According to AM05+SOC, cubic In1 Ni2 Sc1 [Fm-3m] has a volume of the unit cell (16 atoms) of 236.7 Å³.

At the DFT-PBEsol level, Heusler LuCu2In shows a volume of the unit cell of 268.0 Å³ and a number of atoms in the cell of 16.

At the DFT (LDA) level, rhombohedral Mg5 S4 Se1 [R3m] shows a volume of the unit cell (hexagonal axes) of 693.4 Å³ and a number of formula units Z of 3.

According to PET-OMAD-S (machine-learned potential), cubic Ru3 Ta1 [Pm-3m] has a volume of the unit cell of 57.13 Å³, a number of atoms in the cell of 4 and a volume per atom of 14.28 Å³.

According to vdW-DF2, trigonal ordered In0.5Ga0.5Sb [P3m1] has a volume of the unit cell (4 atoms) of 146.5 Å³.

According to EAM (force field), L12 MgAg3 has a volume of the unit cell (Z = 1) of 72.68 Å³.

At the DFT-r2SCAN level, KZr2Ga2Te2 [I4/mmm] shows a volume of the unit cell of 348.5 Å³, a number of formula units Z of 2 and a volume per atom of 24.89 Å³.

At the PET-OMAD-S (machine-learned potential) level, LiNaAl2Se4 [Amm2] shows a volume of the unit cell of 396.2 Å³ and a number of formula units Z of 2.

According to DFT-PBEsol, tetragonal O9 Pb3 Ti2 Zr1 [P4mm] has a volume of the unit cell (Z = 1) of 196.8 Å³.

According to DFT-r2SCAN, orthorhombic Cu1 O6 Pt2 [Pnnm] has a volume of the unit cell (18 atoms) of 187.2 Å³.

At the DFT-r2SCAN level, Co5RhGa6 [Cmmm] shows a volume of the unit cell (Z = 2) of 288.7 Å³.

At the DFT-PBEsol level, tetragonal Ni1 Ti1 [P4/mmm] shows a volume of the unit cell of 26.11 Å³ and a number of formula units Z of 1.